First-principles data

Task: estimate the r²SCAN result for hexagonal EuH2B2O3 (space group P63cm, No. 185).
Answer: net magnetic moment μ 0.88 μB per atom

Q: What does r²SCAN give for orthorhombic KCsAs3 (space group Fmmm, No. 69)?
A: The net magnetic moment μ is 0.00 μB per atom.

Q: What does GGA-PBE give for triclinic TaCrCeO6 (space group P-1, No. 2)?
A: The net magnetic moment μ is 0.33 μB per atom.

Task: estimate the r²SCAN+U result for monoclinic HfFeO3 (space group Cc, No. 9).
Answer: net magnetic moment μ 0.00 μB per atom

Task: estimate the r²SCAN+rVV10 result for monoclinic cobalt manganite (space group P2/m, No. 10).
Answer: net magnetic moment μ 0.14 μB per atom
Experiment gives CoMn2O4 (spinel) a saturation moment per atom of 0.014 μB (4 K).

Q: What does r²SCAN+rVV10 give for CaZnN (space group P4/nmm)?
A: The net magnetic moment μ is 0.00 μB per atom.

Q: What does r²SCAN give for tetragonal Pt4Ni3Co2V3 (space group I-4m2, No. 119)?
A: The net magnetic moment μ is 0.30 μB per atom.

Task: estimate the r²SCAN result for monoclinic VCr2Se4 (space group P2/m, No. 10) (remark: the magnetic order is undecided).
Answer: net magnetic moment μ 0.00 μB per atom

Task: estimate the r²SCAN result for orthorhombic IrAsS (space group Pmn21, No. 31).
Answer: net magnetic moment μ 0.00 μB per atom

Q: What does r²SCAN+D4 give for BiO2 (space group I41/amd)?
A: The net magnetic moment μ is 0.00 μB per atom.

Task: estimate the r²SCAN result for orthorhombic Sn2IF3 (space group Cmcm, No. 63).
Answer: net magnetic moment μ 0.00 μB per atom

Task: estimate the HSE06+D3 result for trigonal VO2H2 (space group P-3m1, No. 164).
Answer: net magnetic moment μ 0.00 μB per atom

Task: estimate the r²SCAN+rVV10 result for rhombohedral TaSn2CrO6 (space group R3, No. 146).
Answer: net magnetic moment μ 0.00 μB per atom

Task: estimate the r²SCAN+rVV10 result for monoclinic CaI3SCN (space group P21, No. 4).
Answer: net magnetic moment μ 0.00 μB per atom

Q: What does r²SCAN give for triclinic Fe10Mn10B19 (space group P1, No. 1)?
A: The net magnetic moment μ is 1.06 μB per atom.

Task: estimate the rev-vdW-DF2 result for rhombohedral YErLi2Te4 (space group R-3m, No. 166) (remark: 4f moments left out).
Answer: net magnetic moment μ 0.00 μB per atom